Bi₄O₇ (No. 2) (calculated at 300 K) was studied in r2SCAN, where its frequency below which heat is carried (50%) equals 39 cm-1 and its frequency below which heat is carried (90%) equals 306 cm-1.